crystal  symmetry  theory  remark  bulk modulus B$_{0}$ [GPa]  measured
HgZnSe2  P-4m2  r2SCAN+rVV10  -  60  -
Tb3Si2O6Cl5  C2/m  r²SCAN  -  59  -
C$_{6}$H$_{18}$SSi$_{2}$  C2/c, #15  r2SCAN+rVV10  -  7  -
Ag2InGaS4  I-4  r²SCAN  -  63  -
protoenstatite (magnesium metasilicate)  -  r²SCAN  -  116  bulk modulus = 112 GPa (protoenstatite)
BaCoIrAs$_{2}$  I$\bar{4}$m2, #119  r²SCAN  -  75  -
Pt$_{3}$Se$_{2}$  R32, #155  rev-vdW-DF2  -  127  -
Ti$_{4}$CuO$_{2}$  R$\bar{3}$m, #166  r²SCAN  -  181  -
BaMnNb$_{4}$O$_{8}$  P4/m, #83  r²SCAN  -  188  -
Cs5Se2I  I4/mcm  r²SCAN  -  8  -
gamma-Zn3(PO4)2  P21/c  r²SCAN  -  82  -
TaNb$_{3}$  P4/nmm, #129  GGA-PBEsol  -  188  -
SrYAu2Ga2  P-3m1  r²SCAN  -  68  -
LaRuGe2  P21/m  r²SCAN  -  110  -
Li$_{2}$Y$_{2}$MgHfZr$_{3}$N$_{8}$  Cm, #8  r²SCAN  -  186  -
Sc$_{6}$RuRh  I4/mmm, #139  r²SCAN  -  79  -
NbAl2  Cmmm  r²SCAN  -  136  -
Mn3Pd2  P4/mmm  GGA-PBEsol  not the ground state; doubtful  148  -
Nb$_{3}$V(PO$_{4}$)$_{6}$  P1, #1  r2SCAN+U  -  72  -
Mn3Pd12Bi  P4/mmm  r²SCAN  -  157  -
Cd$_{2}$LuSbO$_{6}$  C2/m, #12  MACE-MPA-0 (machine-learned potential)  -  147  -
SrLaCuSi$_{3}$  Fmmm, #69  r²SCAN  -  80  -
LaAgIn$_{5}$  P4/mmm, #123  GGA-PBEsol  -  60  -
PaNi$_{2}$OsBe$_{2}$  Cmmm, #65  LDA  -  210  -